Simulation summary

* LaEuAl₂O₆ (space group Imm2, orthorhombic): HSE06 hybrid DFT calculated least direct gap 2.34 eV
* ZnMnAsO (space group P4/nmm, tetragonal), up-up-down-down spin configuration: r2SCAN meta-GGA magnetic moment 0.00 μB/atom
* CsCu₅Se₃ (space group Pmma, orthorhombic), (101) surface, top layer Cu, then Se: r2SCAN meta-GGA filled surface states above valence top 0.33 eV, tensile surface stress averaged over directions 0.3 N/m
* BaPdGa (space group P2₁3, cubic): r2SCAN meta-GGA (remark: metallic, and in good metals electrons carry most of the heat) bulk over shear modulus 5.15, longitudinal sound speed 3.12 km/s, transverse sound speed 1.22 km/s, mean sound speed 1.39 km/s, Debye temperature 137 K, minimum lattice thermal conductivity 0.34 W/(m K)
* NiGeTaO₆ (space group P4₂nm, tetragonal): r²SCAN+U and HSE06 elastic constant (C11) 263 GPa, elastic constant (C12) 167 GPa, elastic constant (C13) 160 GPa, elastic constant (C33) 410 GPa, elastic constant (C44) 106 GPa, elastic constant (C66) 183 GPa
* Bi₄SeTe₅ (space group C2/m, monoclinic): DFT (PBEsol) lowest optical phonon at the zone centre (negative if imaginary) -51.56 cm⁻¹
* NH4Al(CO3)(OH)2 (space group Pnma): r²SCAN+rVV10 field gradient Vzz (N) -0.30 ×10²¹ V/m², field gradient's asymmetry (N) 0.94, quadrupole coupling size (N) 0.150 MHz, highest NQR line (N) 0.148 MHz, field gradient Vzz (Al) -0.58 ×10²¹ V/m², field gradient's asymmetry (Al) 0.04
* Co₂RuGa₄ (space group I4/mmm, tetragonal): r2SCAN meta-GGA interband ε2 (3 eV) 6.0, interband ε2 (5 eV) 10
* Li₃Mg₂AuO₆ (space group C2/m, monoclinic): r2SCAN meta-GGA calculated band gap 2.32 eV
* Ba₂ScIrO₆ (space group Fm-3m, cubic), calculated at 300 K: r2SCAN meta-GGA median free path (heat carriers) 54 nm, median speed (heat carriers) 3.0 km/s, median lifetime (heat carriers) 18 ps
* SO2 (space group Aea2), at 6 GPa: PBEsol+D3(BJ) electron effective mass 1.70 m_e
* Mn3O4 (space group I41/amd): HSE06 hybrid DFT calculated least direct gap 2.95 eV, density 4.83 g/cm³, energy above competing phases -70 meV/atom [experimental value: density 4.72 g/cm³ (α)]
* K₂AgFeCl₆ (space group P2₁/c, monoclinic): r²SCAN+U+rVV10 energy above hull 0.0 meV/atom, density 3.09 g/cm³
* V₈Rh (space group I4/mmm, tetragonal): r2SCAN meta-GGA hydrostatic bulk modulus 205 GPa
* Ru₃CdSiGe (space group I4/mmm, tetragonal): DFT (PBEsol) density of states within about 0.4 eV of the Fermi level 0.643 states/eV per atom, shear modulus (Hill average) 80.15 GPa, Young's modulus (Hill average) 212.9 GPa, elastic constant C11 341.2 GPa, elastic constant C12 164.3 GPa, elastic constant C13 144.6 GPa
* AgTl₂TaO₄ (space group Cm, monoclinic): r2SCAN meta-GGA volume 18.9 Å³/atom